## In4NP2As (space group P3m1), on the lattice of In4NP2Sb
HSE06 hybrid DFT results
remark: without LO-TO splitting
top zone-centre optical mode: 493 cm⁻¹

## Ti₃PdO (space group I4/mcm, No. 140)
r2SCAN meta-GGA results
reflectivity for light of wavelength 450 nm: 52 %
reflectivity for light of wavelength 550 nm: 49 %
reflectivity for light of wavelength 633 nm: 53 %
reflectivity for light of wavelength 650 nm: 54 %